First-principles data

We ran r2SCAN+U+rVV10 on VOBr₂ (vanadium(IV) oxybromide) [Immm] and found that its Pugh's ductility index (B/G) is 1.45, its longitudinal acoustic velocity is 4.42 km/s, its shear sound velocity is 2.65 km/s, its average speed of sound is 2.93 km/s, its Debye temperature θD is 317 K and its lower limit of lattice thermal conductivity is 0.71 W m-1 K-1.
When ordered TiTa₀.₅Nb₀.₅ [F4̄3m] is calculated with DFT-r2SCAN (remark: metallic, and in good metals electrons carry most of the heat), the Pugh's ductility index (B/G) is 4.91, the longitudinal acoustic velocity is 4.57 km/s, the shear sound velocity is 1.83 km/s, the average speed of sound is 2.07 km/s, the Debye temperature θD is 237 K and the lower limit of lattice thermal conductivity is 0.67 W m-1 K-1.